DFT results

We ran DFT-r2SCAN on Pt3RhPr2 [P6_3/mmc] and found that its cell volume (Z = 2) is 234.0 Å³ and its volume per atom is 19.50 Å³.
When WCo3Al2 [P4/mmm] is calculated with AM05, the unit-cell volume (6 atoms) is 69.70 Å³.
When Pd6Nd3Sb5 [Pmmn] is calculated with DFT-r2SCAN, the volume of the unit cell (28 atoms) is 610.4 Å³ and the volume per atom is 21.80 Å³.
We ran rev-vdW-DF2 on PbTiS3 [R3m] and found that its unit cell volume (hexagonal axes) is 331.0 Å³ and its number of atoms in the cell is 15.
When WHfSSe3 [P3m1] is calculated with rev-vdW-DF2, the unit cell volume (Z = 1) is 131.0 Å³.
We ran PET-MAD-S 1.6 (machine-learned potential) on Li4Be4AsP3 [Imm2] and found that its cell volume V is 349.0 Å³ and its number of formula units Z is 2.
We ran DFT-r2SCAN on Mg2Ge2AsP3 [C2] and found that its unit cell volume is 362.7 Å³ and its number of formula units Z is 2.
When Sn6CuAg5 [P-3m1] is calculated with DFT-PBE, the unit cell volume is 277.5 Å³ and the number of atoms in the cell is 12.
We ran DFT-r2SCAN on orthorhombic Y3Ge5 and found that its volume of the conventional unit cell is 1377 Å³ and its number of formula units Z is 8.
When NaCaCrH6 [F-43m] is calculated with DFT-r2SCAN, the unit cell volume (36 atoms) is 378.7 Å³.
When RhLiSiO4 [P4_122] is calculated with DFT-r2SCAN, the unit cell volume is 268.2 Å³ and the number of formula units Z is 4.
We ran DFT-r2SCAN on GaCdLiF6 [P-31c] and found that its cell volume V is 203.4 Å³ and its number of formula units Z is 2.
We ran r²SCAN+rVV10 on CrRh [Pmma] and found that its unit-cell volume (4 atoms) is 49.83 Å³.
When ZnMnSr2O2S2 [P3m1] is calculated with TM, the cell volume is 155.2 Å³ and the number of atoms in the cell is 8.
When Sr2SnS4 [Ama2] is calculated with HISS, the unit-cell volume is 758.7 Å³ and the number of formula units Z is 4.
We ran PET-OMat-S (machine-learned potential) on TiMn2FeO6 [R3] and found that its unit cell volume (hexagonal axes) is 324.6 Å³ and its number of atoms in the cell is 30.
When HgLiCsTe2 [I-4m2] is calculated with MS0, the unit cell volume is 341.4 Å³ and the number of formula units Z is 2.
When zinc-blende CdS [F-43m] is calculated with DFT (LDA), the unit cell volume is 192.1 Å³ and the number of formula units Z is 4.
We ran SCAN+rVV10 on rhombohedral Sb2Te3 and found that its unit cell volume (hexagonal axes) is 484.4 Å³, its number of formula units Z is 3 and its volume per atom is 32.29 Å³.
We ran SevenNet-l3i5 (machine-learned potential) on BeAu [P2_13] and found that its unit cell volume is 105.6 Å³, its number of atoms in the cell is 8 and its volume per atom is 13.20 Å³.
When Ag2SiAs2 [I-42d] is calculated with MACE-MPA-0 (machine-learned potential), the cell volume (Z = 4) is 422.6 Å³.
When KRu2O6 [P-31m] is calculated with DFT-r2SCAN, the conventional cell volume (9 atoms) is 135.8 Å³.
We ran rev-vdW-DF2 on BiCO3F [Amm2] and found that its unit-cell volume (12 atoms) is 154.7 Å³.
We ran DFT-PBEsol on HfO2 [P3_121] and found that its cell volume (Z = 3) is 217.5 Å³.
We ran MACE-MPA-0 (machine-learned potential) on InMgF5 [C2/c] and found that its unit cell volume (Z = 4) is 383.7 Å³ and its volume per atom is 13.70 Å³.
We ran DFT-PBEsol on YGaBAs3 [C2221] and found that its cell volume V is 510.0 Å³ and its number of atoms in the cell is 24.
We ran DFT-r2SCAN on Cu2RhMg [I-4m2] and found that its unit cell volume is 106.3 Å³, its number of formula units Z is 2 and its volume per atom is 13.29 Å³.
We ran PET-OMat-S (machine-learned potential) on Zn2CdMnO4 [P3m1] and found that its cell volume is 111.7 Å³ and its number of atoms in the cell is 8.
We ran GFN1-xTB (tight binding) on TiO2 [P6_222] and found that its unit cell volume is 153.2 Å³, its number of formula units Z is 3 and its volume per atom is 17.02 Å³.
When V3Nb2Ta2N7 [C2/m] is calculated with PET-OMAD-S (machine-learned potential), the cell volume is 272.5 Å³, the number of formula units Z is 2 and the volume per atom is 9.730 Å³.
When Li4Mn3VS8 [R-3m] is calculated with DFT-r2SCAN, the unit cell volume (hexagonal axes, 48 atoms) is 778.6 Å³.
When GaInS3 [R-3] is calculated with MACE-MPA-0 (machine-learned potential), the cell volume (hexagonal axes, Z = 6) is 619.9 Å³ and the volume per atom is 20.66 Å³.